crystal; symmetry; theory; volume per atom [Å³ per atom]
ordered GeTe0.5S0.5; P2_1/m; r2SCAN+rVV10; 24.8
Sc2GeBr2; R-3m; r2SCAN+rVV10; 24.6